At the PBE level, Y2O3 [R-3c] shows a volume of the conventional unit cell (hexagonal axes) of 444.2 Å³ and a number of formula units Z of 6.
At the LDA level, SnSi4C5 [R3m] shows a cell volume (hexagonal axes) of 332.1 Å³, a number of atoms in the cell of 30 and a volume per atom of 11.07 Å³.
At the r2SCAN level, intermetallic Ta4FeZn [P4/mcc] shows a volume of the conventional unit cell of 194.4 Å³ and a number of atoms in the cell of 12.
At the PBEsol level, intermetallic Ag7Cu3 [P4/mmm] shows a cell volume V (Z = 1) of 150.7 Å³ and a volume per atom of 15.07 Å³.
According to PET-OMat-S+D3(BJ) (machine-learned potential), strontium zirconium titanium oxide (Sr2ZrTiO6) [Fm-3m] has a conventional cell volume (40 atoms) of 524.0 Å³ and a volume per atom of 13.10 Å³.
According to PET-OMat-S (machine-learned potential), calcium gold tin germanide (CaAu3SnGe) [P-6m2] has a volume of the conventional unit cell (6 atoms) of 138.3 Å³.
According to PBE, BaSrTi2O6 [Imm2] has a cell volume V of 257.8 Å³ and a number of atoms in the cell of 20.
At the SevenNet-l3i5 (machine-learned potential) level, lead scandium zirconium oxide (PbSc2ZrO6) [I-42m] shows a conventional cell volume (20 atoms) of 257.4 Å³.
According to PET-MAD-S 1.6 (machine-learned potential), hafnium zirconium titanium silicide (Hf2ZrTiSi4) [Pm] has a cell volume V (8 atoms) of 133.0 Å³ and a volume per atom of 16.63 Å³.
According to r2SCAN+rVV10, Sr(OH)Cl·2H2O [Cm] has a conventional cell volume (20 atoms) of 240.8 Å³.
At the PBE level, cesium sodium selenide (Cs5NaSe3) [P-62m] shows a unit cell volume (9 atoms) of 432.9 Å³ and a volume per atom of 48.10 Å³.
According to PBEsol, Nb5TeSeS2 [Cm] has a unit cell volume of 323.6 Å³ and a number of atoms in the cell of 18.
According to PBE, zinc sulfide (ZnS) [P42/mnm] has a unit cell volume of 169.8 Å³, a number of formula units Z of 4 and a volume per atom of 21.23 Å³.
According to r2SCAN, lanthanum yttrium niobium oxide (La7YNb24O72) [Cm] has a cell volume (Z = 2) of 2914 Å³ and a volume per atom of 14.01 Å³.
At the PBE+D3(BJ) level, LiBiSb7InTe14 [Pm] shows a volume of the unit cell of 736.5 Å³, a number of atoms in the cell of 24 and a volume per atom of 30.69 Å³.
At the PBE level, potassium molybdenum rhenium arsenide (K2MoRe2As3) [Amm2] shows a volume of the unit cell (Z = 4) of 795.5 Å³.
At the rSCAN level, iron germanide (FeGe2) [P42/mnm] shows a conventional cell volume (Z = 2) of 97.94 Å³ and a volume per atom of 16.32 Å³.
According to PET-MAD-S 1.6 (machine-learned potential), YGe2 [P6/mmm] has a conventional cell volume of 64.17 Å³, a number of atoms in the cell of 3 and a volume per atom of 21.39 Å³.
At the r2SCAN level, vanadium cobalt palladium nitride (VCo2PdN) [P4/mmm] shows a unit-cell volume of 56.44 Å³, a number of formula units Z of 1 and a volume per atom of 11.29 Å³.
At the GFN1-xTB (tight binding) level, titanium sulfide (TiS2) [P63/mmc] (remark: doubtful: it relaxed to a cell whose proportions differ from the given one's by over 8%) shows a cell volume (Z = 2) of 102.4 Å³ and a volume per atom of 17.06 Å³.
According to PBE+U, Ba3V2AlO9 [Cm] has a unit cell volume of 383.7 Å³ and a number of atoms in the cell of 30.
At the r2SCAN level, gallium molybdenum oxide (Ga2MoO6) [Pbcn] shows a unit cell volume of 376.9 Å³, a number of formula units Z of 4 and a volume per atom of 10.47 Å³.
At the r2SCAN level, scandium niobium oxide (ScNbO4) [P-4m2] shows a conventional cell volume (Z = 1) of 63.55 Å³ and a volume per atom of 10.59 Å³.
At the PBEsol level, ZrWIr6 [P4/mmm] shows a volume of the unit cell (8 atoms) of 118.1 Å³.
According to r2SCAN, francium silver fluoride (FrAg2F7) [C2/c] has a conventional cell volume of 732.0 Å³ and a number of atoms in the cell of 40.
At the r2SCAN level, TlFe(SeO4)2 [P-3] shows a cell volume of 184.6 Å³ and a number of atoms in the cell of 12.
According to PBEsol, intermetallic LiBaBi [P4/nmm] has a unit-cell volume (Z = 2) of 188.4 Å³.
According to vdW-DF2, HfZrGeSiO8 [Pm] has a unit cell volume of 137.9 Å³, a number of formula units Z of 1 and a volume per atom of 11.49 Å³.
At the LDA level, Ti5NiBPbSi [Pm] shows a unit cell volume of 129.1 Å³, a number of formula units Z of 1 and a volume per atom of 14.35 Å³.
According to PBEsol, lithium magnesium bismuth oxide (LiMg14BiO16) [P4/mmm] has a unit cell volume of 318.0 Å³, a number of formula units Z of 1 and a volume per atom of 9.937 Å³.
At the MACE-MPA-0 (machine-learned potential) level, Li2TaSbO6 [R-3] shows a volume of the unit cell (hexagonal axes, Z = 3) of 327.1 Å³ and a volume per atom of 10.90 Å³.
According to HSE06, cesium rubidium magnesium antimonide (CsRbMg2Sb2) [P4mm] has a unit cell volume of 214.0 Å³ and a number of formula units Z of 1.